DFT results

| Formula | Space group | Method | Result |
|---|---|---|---|
| ThZnAsN | P6_3mc, hexagonal | HSE06+D3 | magnetic moment 0.00 μB per formula unit |
| MoOsC | Pnnm | r²SCAN | total magnetic moment per formula unit 0.00 μB |
| Zr2Be15Al2 | R-3m, rhombohedral | r²SCAN | net moment per formula unit 0.00 μB |
| SrSiO3 | Pm-3m | r²SCAN | net magnetic moment per formula unit 0.00 μB |